Crystal; Space group; Case; Functional; Remark; Result
trigonal BH2MnO6P; P3121, no. 152; -; r2SCAN+U shifted to the HSE06 gap; -; "refractive index at long wavelengths 1.61; electronic permittivity 2.60; refractive index at 589 nm 1.63; birefringence at long wavelengths 0.017; birefringence at 589 nm 0.017; Abbe number 78"
monoclinic C12H12AlCl2N; P21, no. 4; -; r2SCAN+rVV10 shifted to the HSE06 gap; -; "onset of direct absorption at 1 per μm 3.95 eV; computed onset above band gap 0.02 eV; onset of direct absorption at 10 per μm 3.95 eV; direct absorption at 589 nm 0.00 per μm; efficiency of an ideal solar cell 0.5 μm thick by direct absorption 0.0 %"
tetragonal Zr3GeO8(001) with a cubic C(100) overlayer; -; -; r2SCAN+rVV10; -; "work of separation 3.06 J/m²; shortest distance across 1.39 Å; interface dipole 0.866 eV"
LaMnHfO5; Cc; -; r2SCAN+U; -; "density 7.66 g/cm³; energy above competing phases 100 meV/atom"
K2WBr4Cl2; C2/m; -; r2SCAN+U+rVV10; -; "Neel temperature 5.4 K; mean field temperature 13 K; Curie Weiss temperature -11 K"
tetragonal AsCuPd; I4mm, no. 107; -; r2SCAN meta-GGA; -; "interband ε2 (3 eV) 12; interband ε2 (5 eV) 10"
rhombohedral Ba2BrN; R3m, no. 160; -; r2SCAN+rVV10; -; "electron mass (in the ab plane) 0.65 m_e; electron mass (along c) 0.88 m_e"
corundum-type O3V2; R-3c, no. 167; -; r2SCAN meta-GGA; -; net moment 0.0 μB per atom
tetragonal Al3LaZn; I4mm, no. 107; -; r2SCAN meta-GGA; -; mean interband ε2 from 800 to 2500 nm 42
1L-ZrSeS/1L-PtSeS; -; -; r2SCAN+rVV10 with HSE06 band edges; -; electron barrier from the lower sheet into the upper -0.268 eV
orthorhombic Cu3PdSr4; Pmm2, no. 25; -; r2SCAN meta-GGA; -; resistivity times mean free path along worst axis 42.8 ×10⁻¹⁶ Ω m²
monoclinic AsGa4N3; Cm, no. 8; (010) surface, d_slab = 8.4 Å; DFT-LDA; -; surface electron affinity 4.7 eV
monoclinic Hf2Ir6Pt3Zr; C2/m, no. 12; -; HSEsol; -; volume 15 Å³ per atom
monoclinic BaCaF7Ni; P21/c, no. 14; -; HSE06 hybrid DFT; -; computed band gap 3.3 eV
tetragonal ordered In0.5Al0.5Sb; I-42d, no. 122; CB electrons; HSE06+SOC; -; "highest power factor over relaxation time (300 K) 15 ×10¹⁰ W/(m K² s); highest power factor over relaxation time (600 K) 53 ×10¹⁰ W/(m K² s); highest power factor over relaxation time (900 K) 99 ×10¹⁰ W/(m K² s)"
triclinic C28H26Cl6N4Pt; P-1, no. 2; -; HSE06 hybrid DFT; -; computed band gap 3.2 eV
rhombohedral Ce3K4S8Th; R-3m, no. 166; -; r2SCAN+rVV10; -; energy of formation -2.1 eV per atom
monoclinic BaPaSe4Tl2; P2/m, no. 10; -; r2SCAN+rVV10; -; "magnetisation 0.045 T; spin polarisation at Fermi level 100 %"
I41md NbAs(103) on F-43m BeTe(110); -; -; r2SCAN+rVV10; -; "shortest distance across 2.25 Å; interface dipole 0.324 eV"
H interstitial at the interface between GaAs and the Ge(001) substrate; -; sheet concentration of 0.78×10¹⁴ atoms/cm²; r2SCAN meta-GGA; another sort of site lies lower; "segregation energy (from the interior of Ge) -0.17 eV; segregation energy (from the interior of GaAs) -0.52 eV"
cubic AuCaYZn; F-43m, no. 216; -; r2SCAN meta-GGA; -; "electrons per atom (filled shells, Y 4d) 2.5; band centre from the Fermi level (filled shells, Y 4d) -1.94 eV; electrons per atom (filled shells, Au 5d) 9.7; band centre from the Fermi level (filled shells, Au 5d) -4.79 eV; electrons per atom (filled shells, Zn 3d) 10; band centre from the Fermi level (filled shells, Zn 3d) -7.30 eV"
ZrW2O8; P213; interstitial H; r2SCAN with HSE06 band edges; -; emission width at 300 K (hole capture at charge 0) 0.68 eV
HfWFe4; F-43m; -; r2SCAN meta-GGA; -; "states at Fermi level with spin-orbit coupling 0.86 per eV per atom; cohesive energy with spin-orbit coupling 5.33 eV/atom"
orthorhombic BiInS4Zn; Imma, no. 74; -; HSE06+SOC; -; undoped conductivity over relaxation time (900 K) 0.0063 ×10¹⁸ per Ω m s